DFT results

We ran DFT (r2SCAN) on SrMgIrZn in R3m and found that its Sr-4d N(E_F) per eV per Sr atom is 0.51, its Ir-5d N(E_F) per eV per Ir atom is 0.52 and its Zn-3d N(E_F) per eV per Zn atom is 0.015.
When Cs3TlV2O8 in P-3m1 is calculated with DFT (r2SCAN), the formation energy per atom is -2.2 eV atom⁻¹.
We ran r2SCAN+rVV10 on K2Sr3I8 in C2/m and found that its electron effective mass along the b axis is 0.41 m0, its effective electron mass at 4° to the c direction is 0.59 m0 and its electron effective mass at 4° from the normal to the bc plane is 1.0 m0.
When P63/mmc Zr(0001) on Cmcm InVO4(010) is calculated with r2SCAN+rVV10, the shortest interfacial contact distance is 2.07 angstrom and the interface dipole Δ is -1.96 eV.
We ran r2SCAN+rVV10 on β′-NbRu(101) on cubic antiperovskite Ca₃PN(100) and found that its shortest interfacial contact distance is 2.09 angstrom and its interface dipole Δ is 2.22 eV.
We ran DFT (r2SCAN) on Mg₈Au₂Ga₃ in Cmmm, orthorhombic and found that its n(Au 5d) per atom summed over filled states is 9.8, its gold 5d band centre (filled states only, Fermi level at zero) is -5.27 eV, its n(Ga 4s) per atom summed over filled states is 1.6, its gallium 4s band centre (filled states only, Fermi level at zero) is -6.07 eV, its n(Ga 4p) per atom summed over filled states is 3.3 and its gallium 4p band centre (filled states only, Fermi level at zero) is -2.42 eV.
We ran DFT (r2SCAN) on Nb2RhPd in P4/mmm and found that its absorption cross section per particle volume (C_abs/V) for a small sphere immersed in water, 400 to 700 nm is 12 μm²/μm³ and its absorption cross section per particle volume (C_abs/V) for a small sphere immersed in water, 700 to 1350 nm is 3.3 μm²/μm³.
We ran r2SCAN+rVV10 on the IrTe₂/GaTe monolayer junction and found that its equilibrium interlayer distance d_eq is 3.50 angstrom and its contact work function is 5.11 eV.